Computed values

r²SCAN run on V3Se4 (vanadium selenide) (space group #12) (remark: not the ground state; doubtful: it relaxed to a cell whose proportions differ from the given one's by over 8%) finished: unit cell volume = 276.3 Å³, number of formula units Z = 2